Within r2SCAN+rVV10, GdSb(100) on top of Ta$_{3}$AlC$_{2}$(0001) is found to have a work of separation of 2.64 J/m², a shortest interfacial contact distance of 2.79 Å and a CPD of -0.990 eV.
ZnTe(110) on top of MnO(100), fit 2 was studied in r2SCAN+rVV10, where its work of separation equals 0.367 J/m², its shortest interfacial contact distance equals 3.11 Å and its interface dipole Δ equals -0.0267 eV.
Within r2SCAN+rVV10, Zr$_{3}$O(10-11) on top of Nb$_{2}$C(011) is found to have a work of separation of 3.38 J/m², a shortest interfacial contact distance of 2.17 Å and a CPD of -0.73 eV.
HfS$_{3}$(001) on top of tetragonal BaTiO$_{3}$(110) was studied in r2SCAN+rVV10, where its work of separation equals 0.33 J/m², its shortest interfacial contact distance equals 2.78 Å and its interface dipole Δ equals -0.04 eV.
SrZrN$_{2}$(10-14) on top of CuPN$_{2}$(110) was studied in r2SCAN+rVV10, where its work of separation equals 1.89 J/m² and its shortest interfacial contact distance equals 1.58 Å.
Ga$_{2}$AsP(001) [zincblende (100)] on top of Cs$_{2}$S$_{3}$(010) was studied in r2SCAN+rVV10, where its work of separation equals 0.566 J/m², its shortest interfacial contact distance equals 2.36 Å and its interface dipole Δ equals 2.37 eV.
F-43m TiPtSn(100) on I-4 Cu2ZnGeTe4(001) was studied in r2SCAN+rVV10, where its work of separation equals 1.94 J/m², its shortest interfacial contact distance equals 2.55 Å and its interface dipole Δ equals -0.375 eV.
Within r2SCAN+rVV10, Cmce KO(110) on Fm-3m NaCl(100) is found to have a work of separation of 0.331 J/m², a shortest interfacial contact distance of 2.29 Å and an interface dipole Δ of -1.21 eV.
Within r2SCAN+rVV10, Pnnm CaCl2(100) on Pm-3m CsPbF3(100) is found to have a work of separation of 0.12 J/m², a shortest interfacial contact distance of 3.42 Å and an interface dipole Δ of 0.53 eV.
Within r2SCAN+rVV10, La$_{2}$O$_{2}$Se(0001) on top of MgMoO$_{4}$(110) is found to have a work of separation of 0.85 J/m², a shortest interfacial contact distance of 2.03 Å and an interface dipole Δ of -0.61 eV.
Within r2SCAN+rVV10, a film of In(101) on MoSi$_{2}$(101) is found to have a work of separation of 1.71 J/m², an adhesion work (no more than twice the surface energy of the metal) of 1.03 J/m², a Young's contact angle of 0 ° and an interfacial separation of 2.24 Å.
Pm-3m ThRh3(100) on C2/m As2Te3(100) was studied in r2SCAN+rVV10 (remark: this method failed a lab check: work of separation), where its work of separation equals 3.22 J/m².
Within r2SCAN+rVV10, ZnSe(110) on top of Bi$_{2}$Al$_{4}$O$_{9}$(100), fit 2 is found to have a work of separation of 0.650 J/m², a shortest interfacial contact distance of 1.85 Å and an interface dipole Δ of 1.95 eV.
Within r2SCAN+rVV10, Fm-3m Pd(110) on Pnma YFeO3(001) (remark: this method failed a lab check: work of separation) is found to have a work of separation of 1.96 J/m².
Within r2SCAN+rVV10, WS$_{2}$(0001) on top of InAs(111)A is found to have a work of separation of 0.341 J/m², a shortest interfacial contact distance of 3.27 Å and an interface dipole Δ of 0.122 eV.
Within r2SCAN+rVV10, Ga(111) on top of tetragonal ZrO$_{2}$(100) (remark: this method failed a lab check: work of separation) is found to have a work of separation of 1.05 J/m².